At the r2SCAN level, Ba24Te15SeO72 (P3m1) shows a unit cell volume (Z = 1) of 1708 Å³.

According to r2SCAN+U+rVV10, FeAl2I8 (C2/m) has a unit cell volume (Z = 2) of 847.9 Å³.

At the PBE level, ZnS (zinc sulfide) (No. 44) shows a cell volume (4 atoms) of 80.73 Å³ and a volume per atom of 20.18 Å³.

At the PBE level, Heusler Ni₂CuSn shows a volume of the unit cell (16 atoms) of 215.1 Å³.

According to r2SCAN, Sr3MgP (Pm-3m) has a volume of the unit cell of 207.5 Å³ and a number of atoms in the cell of 5.

According to MS0, AlNbO₄ (aluminum niobate) (No. 13) has a volume of the conventional unit cell (Z = 2) of 120.4 Å³.

At the r2SCAN level, Co₂Cu₂Al (No. 139) (remark: doubtful: it relaxed to a cell whose proportions differ from the given one's by over 8%) shows a volume of the unit cell (10 atoms) of 117.4 Å³.

According to PBEsol, CaMn₂Sb₂ (No. 164) (remark: not the ground state; doubtful) has a cell volume (5 atoms) of 115.0 Å³ and a volume per atom of 22.99 Å³.

According to r2SCAN+rVV10, PbVO3Cl (C2/m) has a unit cell volume (24 atoms) of 388.1 Å³.

At the r2SCAN level, BN (boron nitride) (No. 216) shows a unit cell volume (8 atoms) of 47.03 Å³.

At the r2SCAN+rVV10 level, Zn₂ZrS₄ (No. 8) shows a unit cell volume (Z = 22) of 3163 Å³ and a volume per atom of 20.54 Å³.

According to PBEsol, In₂GaAsP₂ (No. 9) has a unit cell volume of 583.6 Å³ and a number of formula units Z of 4.